Computed values

Sr₄Pd₃Ga (space group Pmm2, orthorhombic) was studied in r2SCAN, where its L* (CIELAB colour) equals 77, its redness (a*) equals -1, its CIE b* equals 10 and its C*ab equals 10.